formula; space group; theory; result
BaSrHfPtO₆; Cm, no. 8; r2SCAN; volume of the unit cell (20 atoms) 267.7 Å³
cubic inverse perovskite Sr₃GeO; -; PBEsol; volume of the unit cell (5 atoms) 124.9 Å³
Cd₃ZnSSe₃; R3m, no. 160; PBE; "volume of the unit cell (hexagonal axes) 650.9 Å³; number of atoms in the cell 24"
CaTaNO₂; I4/mcm, no. 140; HSE06; volume of the unit cell (Z = 4) 242.8 Å³
Fe₂CoMn; R3m, no. 160; MEAM (force field); "volume of the unit cell (hexagonal axes) 140.3 Å³; number of formula units Z 3"
SrAs₂Se₂S₂; P1, no. 1; PBEsol; "volume of the unit cell (Z = 1) 186.7 Å³; volume per atom 26.67 Å³"
TlUSe₂Cl; P2₁/m, no. 11; r2SCAN+rVV10; "volume of the unit cell 313.9 Å³; number of formula units Z 2"
β-tin; -; r2SCAN; "volume of the unit cell 110.3 Å³; number of atoms in the cell 4"
Nb₅Al₃C; P6₃/mcm, no. 193; r2SCAN; "volume of the unit cell 282.8 Å³; number of formula units Z 2; volume per atom 15.71 Å³"
ScIn₂Se₄; R3̄m, no. 166; BEEF-vdW; "volume of the unit cell (hexagonal axes) 623.4 Å³; number of formula units Z 3"
Fe3Ga3O6(BO3)2; P21/m; r2SCAN; "volume of the unit cell 407.6 Å³; number of atoms in the cell 40"
Mg₇Sb; P6̄m2, no. 187; r2SCAN; "volume of the unit cell 180.6 Å³; number of atoms in the cell 8"